Calculations on Ti2MoSbTe6 in P-3m1 with r2SCAN+D4 yield a total spin moment per formula unit of 0.00 μB.
Calculations on orthorhombic FeYO₃ in No. 62 with vdW-DF2 (remark: in its own antiferromagnetic order) yield a net magnetic moment of 0.00 μB per formula unit.
With r2SCAN, we obtain for PbZr₂B₂ in No. 187 a magnetic moment of 0.00 μB per formula unit.
With r2SCANh, we obtain for tetragonal PbTeO₃ a magnetic moment of 0.00 μB/formula unit.
Calculations on Ta9W in Cmmm with r2SCAN+rVV10 yield a total magnetic moment per formula unit of 0.00 μB.
Calculations on Cr₃ZnCdO₈ in No. 186 with PBE+U (remark: another spin order may be lower) yield a total spin moment of 6.01 μB per formula unit.
With LDA, we obtain for IrZnF₆ in No. 163 (remark: other calculations of this phase find no net moment) a total spin moment per formula unit of 0.87 μB.
With r2SCAN, we obtain for Ce₅Si₃ in No. 193 a total magnetic moment of 7.82 μB per formula unit.
With r2SCANh, we obtain for Zn₃₁GeO₁₆S₁₆ in No. 5 a magnetic moment of 0.00 μB/formula unit.
With HSE06, we obtain for Os₂FeZrB₂ in No. 65 (remark: another spin order may be lower) a total magnetic moment of 2.70 μB/formula unit.
With LDA, we obtain for Fe₃TeO₆ in No. 146 (remark: another spin order may be lower) a magnetic moment of 4.06 μB/formula unit.
Calculations on Mn₈Rb₂Se₉ in No. 12 with PBE yield a total spin moment of 0.00 μB per formula unit.
With r2SCAN, we obtain for Y3Fe2Si3 in Cmcm a net moment of 0.00 μB/formula unit.
Calculations on SrSi₂O₅ in No. 31 with r2SCAN yield a total moment μ_tot of 0.00 μB per formula unit.
With rVV10, we obtain for Na2MoBr6 in R-3 a magnetic moment of 2.00 μB/formula unit.
Calculations on V2Mo2O7 in C2/m with r2SCAN (remark: another spin order may be lower) yield a total magnetic moment per formula unit of 4.09 μB.